First-principles data

According to HSE06, the (101) surface of BeSnSb<sub>2</sub> in I-42d (Sb termination above Be, from the bulk band edges) has a valence band maximum below the vacuum level of 4.92 eV.
At the r2SCAN with spin–orbit coupling level, electrons in C<sub>4</sub>H<sub>7</sub>ClN<sub>2</sub>Na<sub>2</sub>O<sub>4</sub>S in Imma shows a maximum PF/τ at room temperature of 7.2 ×10¹⁰ W/(m K² s), a maximum PF/τ at 600 K of 12 ×10¹⁰ W/(m K² s) and a maximum PF/τ at 900 K of 14 ×10¹⁰ W/(m K² s).
In the lab, NiO (Fm-3m) shows a refractive index of 2.27 (bunsenite, rock-salt, at 671 nm). At the PBEsol+U level, NiO in Fm-3m (remark: of the electrons alone, at long wavelengths, on the crystal relaxed again in that) shows an optical refractive index of 2.31.
According to MACE-MPA-0+D3(BJ) (machine-learned potential), HfSeH<sub>2</sub> in R-3m (-3% biaxial strain in the (0001) plane, other dimensions held) has a strain energy per atom of 21.19 meV/atom and an average in-plane stress (tensile positive) of -9.732 GPa.
According to r2SCAN, Sr<sub>2</sub>ScZn<sub>3</sub>Sn<sub>4</sub> in P-4m2 has a Sr-site V<sub>zz</sub> of -1.39 ×10²¹ V/m², an asymmetry parameter of the electric field gradient at Sr of 0.07, a Sr quadrupolar coupling constant C<sub>Q</sub> (absolute value) of 10.2 MHz, a highest ν<sub>NQR</sub>(Sr) of 1.70 MHz, a Sc-site V<sub>zz</sub> of -1.75 ×10²¹ V/m² and an asymmetry parameter of the electric field gradient at Sc of 0.00.
At the r2SCAN level, N on O's site next to S on O's site in monoclinic HfO2 in P21/c (remark: the host may rearrange around N_O–S_O(+3); a level of N_O–S_O may be missing) shows an E<sub>b</sub> ((N<sub>O</sub>-S<sub>O</sub>)[3+] formed from N<sub>O</sub>[+] + S<sub>O</sub>[2+], energy cost of separating the pair) of 2.24 eV.
According to r2SCAN, Mg3B4O in R-3m has a volume per atom of 9.5 Å^3/atom.
According to r2SCAN+rVV10, Pb<sub>Si</sub> (site 5 of 6) in Si<sub>3</sub>GeSn<sub>2</sub> in P3m1 (1 in 18) has an electronic density of states near the Fermi level (within about 0.4 eV) of 0.170 states/eV per atom.
At the r2SCAN+rVV10 level, KMgAsO4·6H2O in Pmn21 shows a m<sub>dh</sub>* of 18 m_e, an effective valence band density of states (300 K) of 2e+21 cm^-3 and an energy separation between the two highest valence bands of 0.00 eV.
According to phonons alone in r2SCAN, at 300 K, Ba<sub>3</sub>LaO<sub>4</sub> in R-3m (spin-orbit: if heavy) has a r2SCAN electron-phonon resistivity at room temperature, SOC-corrected where applicable of 52.46 uOhm cm and an electron λ<sub>mfp</sub> (300 K, r2SCAN, any SOC correction applied) of 5.8 nm.
According to r2SCAN with HSE06 band edges, P<sub>As</sub> in loellingite iron diarsenide has a (0/+) CTL above the VBM of 0.55 eV, a (0/+) CTL below the CBM of 0.76 eV, a (-/0) CTL above the VBM of 0.89 eV and a (-/0) CTL below the CBM of 0.42 eV.
According to r2SCAN, NaSbTeO<sub>6</sub> in P-31c has a shear modulus G of 36 GPa and a Young's modulus (Y) of 91 GPa.
At the BEEF-vdW level, HfTaMn2 in P4/mmm (remark: doubtful: it includes the strain energy of another functional's geometry) shows a ΔH<sub>f</sub> of -0.22 eV/atom.
According to r2SCAN+rVV10, Bi<sub>2</sub>TeSe<sub>5</sub> in Pm has a net magnetization of 0.00 μ_B/atom.
According to HISS, the (110) surface of NiBi<sub>2</sub> in Pa-3 (9.2 Å film) has a work function Φ of 4.22 eV.
At the r2SCAN level, the 99Ru Mössbauer spectrum of Nb<sub>2</sub>Ru in P-3m1 shows a ruthenium isomer shift referenced to metallic ruthenium of 0.06 mm/s, a Ru quadrupole interaction eQV_zz of 0.06 mm/s, a Ru-site V<sub>zz</sub> of 0.77 ×10²¹ V/m² and an asymmetry parameter of the electric field gradient at Ru of 0.00.